First-principles data

Q: What does OFR2 give for RuRh<sub>4</sub>Ti<sub>5</sub> in #123?
A: The conventional cell volume is 145.0 Å³ and the number of formula units Z is 1.

Q: What does vdW-DF-cx give for YPd2Al in P63/mmc?
A: The conventional cell volume is 147.8 Å³ and the number of atoms in the cell is 8.

Task: estimate the DFT (r2SCAN) result for Nb<sub>2</sub>B in #87.
Answer: conventional cell volume 164.5 Å³, number of atoms in the cell 12 and volume per atom 13.71 Å³

Q: What does PET-OMat-S+D3(BJ) (machine-learned potential) give for ZrBr<sub>4</sub> (zirconium(IV) bromide) in #13?
A: The conventional cell volume is 324.4 Å³, the number of atoms in the cell is 10 and the volume per atom is 32.44 Å³.